Computed values

Ti2PTe2 (R-3m) by r²SCAN → total magnetic moment 0.00 μB per formula unit
Fe2Pt3Co7 (C2/m) by r²SCAN (remark: another spin order may be lower) → magnetic moment 20.85 μB per formula unit
RbFeMo2O8 (P-3m1) by GGA-PBE (remark: in its own antiferromagnetic order) → net moment 0.00 μB/formula unit
Cs3BaZrSbTe3 (P2_1/c) by r²SCAN → total magnetic moment 0.00 μB per formula unit
La12ScSn3 (P4/mmm) by r²SCAN → magnetic moment per formula unit 0.00 μB
PdTl2As (R3m) by r²SCAN → magnetic moment 0.00 μB per formula unit
Pd4Zn (R-3m) by r²SCAN (remark: the magnetic order is undecided) → net magnetic moment 0.00 μB per formula unit
NiZr2Te4 (Cm) by r²SCAN+rVV10 → magnetic moment 0.00 μB/formula unit
O1-LiTiS2 by r²SCAN+rVV10 (remark: the magnetic order is undecided) → magnetic moment per formula unit 0.83 μB
LiMn15O32 (Fmmm) by r²SCAN+U (remark: the magnetic order is undecided) → magnetic moment 12.05 μB/formula unit
Sc4ZrP5 (Immm) by r²SCAN → net moment m per formula unit 0.00 Bohr magnetons
Co2Ni4Zn3 (P2/m) by r²SCAN → total magnetic moment 0.00 μB/formula unit
CaHg2O3 (C2/c) by r²SCAN+rVV10 → net magnetic moment 0.00 μB/formula unit
Zr5Co4 (C2/m) by r²SCAN → magnetic moment 0.00 μB per formula unit
CaSiBr (P-6m2) by r²SCAN+rVV10 → net moment 0.00 μB/formula unit
CuFeCl4 (I-4) by r²SCAN+U (remark: the magnetic order is undecided) → total spin moment 5.00 μB/formula unit
La2Lu6Ga (I4/mmm) by r²SCAN (remark: the magnetic order is undecided) → net moment 0.00 μB/formula unit
Ta11Ru4 (P4_2/mnm) by GGA-PBEsol → total magnetic moment 0.00 μB per formula unit
Ba2Sr2Zr3O8Se2 (I4/mmm) by r²SCAN → total magnetic moment 0.00 μB/formula unit
YMn2PbSi (I4mm) by GGA-PBEsol (remark: not the ground state) → total magnetic moment 4.04 μB per formula unit
LiCuC4O4 (I-4) by r²SCAN → total spin moment per formula unit 0.00 μB
CaNiO3 (P6_322) by r²SCAN → magnetic moment 0.00 μB per formula unit
NaBaHI (P4/nmm) by r²SCAN+rVV10 → net moment m per formula unit 0.00 Bohr magnetons
Ti2P4O13S (P1) by r²SCAN+rVV10 → total moment μ_tot 0.00 μB per formula unit
ThCoAsH2 (P-6m2) by r²SCAN+rVV10 → total spin moment 0.00 μB per formula unit
EuAg7Cd4InSn3Te12S4 (P1) by r²SCAN+rVV10 (remark: the magnetic order is undecided) → total magnetic moment per formula unit 6.97 μB
BSe2 (Pnma) by r²SCAN → total magnetic moment 0.00 μB per formula unit
SrLa2ZnO5 (P42_12) by r²SCAN → total spin moment per formula unit 0.00 μB
La2Rh4FeP3 (P-4m2) by HSE06 (remark: another spin order may be lower) → magnetic moment 3.30 μB/formula unit
Ti4Sn2O9 (P321) by r²SCAN (remark: the magnetic order is undecided) → total magnetic moment per formula unit 0.09 μB
Ag3SiTe4 (I-42m) by r²SCAN+rVV10 → net magnetic moment 0.00 μB/formula unit
Os2ReS4Cl3 (Cm) by GGA-PBE → total spin moment per formula unit 0.00 μB